| Compound | Symmetry | System | Method | Largest atomic magnetic moment from PBEsol+U+V [μ_B] |
|---|---|---|---|---|
| Ca$_3$Fe$_2$O$_5$Cl$_2$ | No. 139 | element: Fe | PBEsol+U+V (U and V by linear response) | 3.69 |